rev-vdW-DF2 gives LuHCl2 [#194] a magnetic moment per formula unit of 0.00 μB.

DFT (PBEsol) predicts that SmSeF [#166] (remark: another spin order may be lower) has a net magnetic moment of 5.00 μB/formula unit.

r2SCAN meta-GGA gives AmY3Ge3 [#161] (remark: the magnetic order is undecided) a net magnetic moment of 0.00 μB/formula unit.

r2SCANh gives Cu8GeS6 [#33] a total magnetic moment per formula unit of 0.00 μB.

r2SCAN+rVV10 gives Sr3B14F6 [#63] a total magnetic moment of 0.00 μB/formula unit.

r2SCAN meta-GGA predicts that Cr4GaCuSe8 [#216] has a net magnetic moment of 12.00 μB/formula unit.

r2SCAN meta-GGA predicts that Ca6FeCrN6 [R3] has a total spin moment per formula unit of 2.00 μB.

r2SCAN+U gives FeNi3Li4O8 [#166] a magnetic moment per formula unit of 2.00 μB.

r2SCAN meta-GGA gives spinel Cu2GeO4 a total magnetization of 0.00 μB per formula unit.

r2SCAN meta-GGA predicts that ZnNiB2O6 [#148] has a total magnetic moment of 0.00 μB/formula unit.

r2SCAN meta-GGA predicts that Ti2O2F [C2/c] has a magnetic moment of 0.00 μB per formula unit.

r2SCAN meta-GGA predicts that Co3Fe [#123] has a magnetic moment of 8.65 μB per formula unit.

r2SCAN meta-GGA gives NaCaP [P-62m] a net moment per formula unit of 0.00 μB.

r2SCAN+rVV10 predicts that Zn4CdSe5 [#160] has a magnetic moment of 0.00 μB/formula unit.

r2SCAN meta-GGA predicts that Cu2K3O4 [#63] has a magnetic moment of 0.00 μB/formula unit.

r2SCAN+rVV10 gives HgRb4Cl6 [#229] a total magnetization of 0.00 μB per formula unit.

r2SCAN meta-GGA gives ZnRh2H2 [#139] a net moment of 0.00 μB/formula unit.

r2SCAN+rVV10 predicts that OsRb2OCl5 [#107] has a total magnetic moment of 0.00 μB per formula unit.

r2SCAN meta-GGA predicts that strontium metavanadate [#62] has a total spin moment per formula unit of 0.00 μB.

r2SCAN meta-GGA gives BeSr2Si2O7 [#136] a total magnetic moment of 0.00 μB per formula unit.

r2SCAN meta-GGA predicts that Mn2ZnGa [P4/mmm] has a total spin moment of 0.00 μB/formula unit.

r2SCAN+rVV10 predicts that barium tantalum oxynitride [#36] has a total magnetic moment per formula unit of 0.00 μ_B.

HSE06 hybrid DFT gives Fe2Ba2OSe2F2 [#139] (remark: other calculations of this phase find no net moment) a net moment per formula unit of 8.00 μB.

r2SCAN+D3 gives skutterudite Fe4CeP12 a magnetic moment of 0.00 μB per formula unit.

r2SCAN meta-GGA predicts that YMnGa [Pnma] has a total spin moment per formula unit of 0.00 μB.

r2SCAN meta-GGA gives Mo2TiSb [#129] a total magnetization of 0.00 μB per formula unit.

PBE+U predicts that Ta2V2SrO9 [#36] (remark: another spin order may be lower) has a total magnetic moment per formula unit of 4.00 μB.

r2SCAN meta-GGA gives AlKRb2O3 [#67] a net moment of 0.00 μB/formula unit.

vdW-DF-cx predicts that CuGaCr4S8 [F-43m] (remark: other calculations of this phase find no net moment) has a total spin moment per formula unit of 11.85 μB.

r2SCAN meta-GGA gives ThAl2SrO6 [#63] a magnetic moment of 0.00 μB/formula unit.

r2SCAN+U+rVV10 gives alpha-molybdenum tetrachloride a net magnetic moment of 0.00 μB/formula unit.

DFT-LDA gives MnLiAgAsTe4 [#82] (remark: another spin order may be lower) a total magnetic moment of 4.08 μB per formula unit.